First-principles data

When C<sub>11</sub>H<sub>7</sub>Cl<sub>2</sub>NS (P2<sub>1</sub>) is calculated with r2SCAN+rVV10, the effective hole mass parallel to b is 2.8 m_e and the m<sub>h</sub>* (6° from a*) is 21 m_e.
We ran r²SCAN on Sr4TiN4 (P-1) and found that its hole mass m<sub>h</sub> at 25 degrees from [11−1] is 1.1 m_e, its hole mass m<sub>h</sub> at 21 degrees from [1−10] is 1.4 m_e and its hole mass m<sub>h</sub> at 15 degrees from [1−11] is 4.0 m_e.